Computed values

Compound & Space group & Functional & Remark & Result \\
\hline
La3Co2Ge3 & Cmcm & r2SCAN meta-GGA & - & total magnetic moment per formula unit 0.00 μB \\
monoclinic Sr$_{7}$Mn$_{4}$O$_{15}$ & P2$_{1}$/c & r2SCAN meta-GGA & - & magnetic moment 0.00 μB/formula unit \\
tetragonal LaMn$_{2}$P$_{2}$ & I4/mmm & r2SCAN meta-GGA & - & total magnetic moment 0.00 μB per formula unit \\
3R-cuprous chromite & - & GGA-PBEsol & in its own antiferromagnetic order & magnetic moment 0.00 μB/formula unit \\